Q: What does PET-OMAD-S (machine-learned potential) give for Zn4S2SeTe in Ama2?
A: The cell volume (32 atoms) is 706.8 Å³.

Task: estimate the SevenNet-0 (machine-learned potential) result for thallium bismuth selenide (Tl₅BiSe₄) in C2/m.
Answer: unit cell volume (Z = 2) 698.9 Å³

Q: What does DFT-PBEsol give for white tin (Sn)?
A: The cell volume V (4 atoms) is 107.5 Å³.

Task: estimate the PET-OMat-S (machine-learned potential) result for Ti₂CN in P3̄m1.
Answer: unit cell volume (Z = 1) 39.74 Å³

Task: estimate the DFT-r2SCAN result for intermetallic Zr₃Co₂Cu₃ in P6̄2m.
Answer: volume of the unit cell (Z = 1) 124.8 Å³ and volume per atom 15.60 Å³

Task: estimate the OFR2 result for Pb2CdSnSe4 in R3m.
Answer: conventional cell volume (hexagonal axes, 24 atoms) 633.5 Å³ and volume per atom 26.40 Å³

Task: estimate the DFT (LDA) result for titanium zirconium oxide (TiZrO₄) in Pmmn.
Answer: unit-cell volume 121.0 Å³, number of formula units Z 2 and volume per atom 10.08 Å³

Task: estimate the revPBE result for Au3CuSn4 in P-3m1.
Answer: cell volume V (Z = 1) 188.5 Å³ and volume per atom 23.57 Å³

Task: estimate the DFT-r2SCAN result for Ca2HfZr2C3O2 in I4/mmm.
Answer: unit-cell volume 265.2 Å³ and number of formula units Z 2

Q: What does DFT-PBE give for cesium thallium bismuth oxide (CsTlBi₂O₄) in C2?
A: The cell volume is 418.2 Å³ and the number of formula units Z is 2.

Task: estimate the PET-MAD-S 1.6+D3(BJ) (machine-learned potential) result for zinc mercury telluride (ZnHg₃Te₄) in P4̄3m.
Answer: volume of the unit cell 263.6 Å³ and number of atoms in the cell 8

Task: estimate the optB88-vdW result for titanium zirconium platinum selenide (TiZrPtSe₆) in P312.
Answer: cell volume 218.4 Å³, number of atoms in the cell 9 and volume per atom 24.27 Å³

Q: What does PET-OMat (a learned potential that was trained on PBE), at its own relaxed structure and not DFT's give for intermetallic GdPt in Pnma?
A: The volume of the unit cell is 184.6 Å³ and the number of formula units Z is 4.

Task: estimate the DFT-PBEsol result for Sr₂OIBr in Ima2.
Answer: conventional cell volume 576.5 Å³, number of atoms in the cell 20 and volume per atom 28.83 Å³

Q: What does DFT-HSE06 give for intermetallic Nb₄MoAl in P4/mmm?
A: The unit cell volume is 101.8 Å³ and the number of formula units Z is 1.

Task: estimate the DFT (LDA) result for In2BiAs in I-42d.
Answer: volume of the unit cell 502.1 Å³ and number of formula units Z 4

Q: What does r2SCAN+rVV10 give for sodium tin chloride (NaSn₂Cl₅) in Pnnm?
A: The cell volume V (Z = 4) is 834.6 Å³.

Task: estimate the DFT-r2SCAN result for cesium cadmium zinc fluoride (Cs₂CdZnF₆) in I4/mmm.
Answer: unit cell volume 328.1 Å³ and number of formula units Z 2

Q: What does DFT-r2SCAN give for Mg6NPBi2 in Fm-3m?
A: The unit cell volume (Z = 4) is 797.4 Å³ and the volume per atom is 19.94 Å³.

Task: estimate the r2SCAN+rVV10 result for rubidium sodium arsenide (RbNa₂As) in Pmmn.
Answer: cell volume V (Z = 2) 248.7 Å³

Task: estimate the DFT-r2SCAN result for Co2Ni4In2BC in I4/mmm.
Answer: unit-cell volume 229.3 Å³, number of atoms in the cell 20 and volume per atom 11.47 Å³

Task: estimate the DFT-PBE result for cobalt ruthenium fluoride (CoRuF₆) in R3̄.
Answer: conventional cell volume (hexagonal axes, Z = 3) 326.6 Å³

Q: What does PET-OMat-S (machine-learned potential) give for MgGePb₂N₄ in Ama2?
A: The unit cell volume is 506.8 Å³ and the number of formula units Z is 4.

Task: estimate the DFT-PBEsol result for calcium oxide (CaO₂) in C2/c.
Answer: conventional cell volume (Z = 4) 146.0 Å³ and volume per atom 12.16 Å³